Mo3 Ta1 (space group Fm-3m); DFT-PBEsol (remark: without LO-TO splitting); highest zone-center phonon 238 cm⁻¹
Cu5 In1 Sc12 (space group Immm); DFT-r2SCAN; states at the Fermi level per eV per atom of its element (Sc 3d) 0.79; states at the Fermi level per eV per atom of its element (Cu 3d) 0.089; states at the Fermi level per eV per atom of its element (In 5s) 0.013; states at the Fermi level per eV per atom of its element (In 5p) 0.31
Sc8RuAg2 (space group C2/m); DFT-r2SCAN; plasma frequency 1.02 eV; rms Fermi velocity 1.76 ×10⁵ m/s; resistivity times mean free path 91.1 ×10⁻¹⁶ Ω m²; lowest plasma frequency 0.81 eV; highest plasma frequency 1.12 eV; resistivity times mean free path along best axis 74.4 ×10⁻¹⁶ Ω m²
PdRuO4 (space group P21/c); DFT-r2SCAN; mean spins with what they induce (Ru) 1.51 μB